Calculated properties

When VMoF6 (space group C2/m) is calculated with HSE06, the calculated min. direct gap is 2.41 eV.

We ran PET-OMat-S (machine-learned potential) on SrPd2O6 (space group P-31m) and found that its volume per atom is 14.3 Å^3/atom.

When B2AsN (space group P-4m2) ((001) biaxial strain, ε = +1.5%) is calculated with SG4, the strain energy is 5.600 meV/atom and the average in-plane normal stress (+ tensile, − compressive) is 6.327 GPa.

We ran r²SCAN+rVV10 on Ni15RhAl16 (space group Fm-3m) and found that its DOS within ~0.4 eV of EF is 0.422 states/eV per atom.

When Na4Sn3F10 (space group C2/c) is calculated with r2SCAN, the density is 3.62 g/cm3. In experiments on it, the density is 3.42 g/cm³ (single crystal, X-ray diffraction).

When Ta2Ni3Ga (space group P6_3/mmc) is calculated with r2SCAN, the ħω_p (intraband, unscreened) is 3.22 eV, the smallest principal value of unscreened ħω_p is 3.00 eV, the lowest plasmon energy ħω_pl is 8.33 eV, the αs (opaque sample) is 39 %, the daylight transmission at 10 nm thickness is 19 % and the hyperbolic bandwidth is 0.00 eV.

We ran TPSS on In2PbCl2Br2 (space group C2/m) (biaxially strained by +2.4% in the (001) plane, cell otherwise fixed) and found that its calculated lowest direct band-gap energy E_dir is 2.020 eV.

When TiTa5 (space group C2/m) is calculated with OFR2, the volume per atom is 17.6 Å^3/atom.

When Rb2PBr5 (space group I4mm) is calculated with r2SCAN, the hole effective mass (harmonic mean over directions) is 2.154 m₀.

We ran r²SCAN+rVV10 on Zn2TeSe (space group P-4m2) and found that its heat of formation is -0.66 eV atom⁻¹.

When CaIr2Al9 (space group I4_1/amd) is calculated with r2SCAN, the Ca 3d projected DOS at the Fermi level (states/eV per Ca atom) is 0.42, the Ir 5d projected DOS at the Fermi level (states/eV per Ir atom) is 0.39 and the Al 3p projected DOS at the Fermi level (states/eV per Al atom) is 0.26.

When the (11-20) surface of BaSrPdAl (space group R3m) (4.4-Å-thick slab) is calculated with r2SCAN, the calculated Eg is 0.00 eV.

When BaAg2In (space group P6_3/mmc) is calculated with r2SCAN, the absorption cross section per particle volume (C_abs/V) for a small sphere immersed in water, 400 to 700 nm is 35 μm²/μm³ and the absorption cross section per particle volume (C_abs/V) for a small sphere immersed in water, 700 to 1350 nm is 6.8 μm²/μm³.

We ran r2SCAN on La3BC3 (space group Cmcm) and found that its Bader partial charge averaged over La sites is 1.65 e, its Bader partial charge averaged over B sites is 1.59 e and its Bader partial charge averaged over C sites is -2.18 e.

We ran MS-B86bl on Rb2AgP (space group Cmcm) (remark: doubtful: it includes the strain energy of another functional's geometry) and found that its heat of formation is -0.30 eV atom⁻¹.

When NaBaBiWO6 (space group F-43m) is calculated with HSE06, the heat of formation is -2.05 eV atom⁻¹.